Computed values

- Cu1 F1 Fe1 H2 O3 (P1): r2SCAN+U+rVV10 gain of a spin spiral over the lowest collinear order 2.0 meV per magnetic atom, twist of the spin spiral 306 ° per nm, angle from collinear of the spiral's nearest spins that turn 66 °
- MgScCrS4 (Imma): r2SCAN meta-GGA gain of a spin spiral over the lowest collinear order 0.0 meV per magnetic atom, twist of the spin spiral 0 ° per nm, angle from collinear of the spiral's nearest spins that turn 0.00 °, share of a twist's cost that competing couplings take away 35 %
- Co1 Si1 Y1 (P4/nmm): r2SCAN meta-GGA gain of a spin spiral over the lowest collinear order 0.0 meV per magnetic atom, twist of the spin spiral 0 ° per nm, angle from collinear of the spiral's nearest spins that turn 0.00 °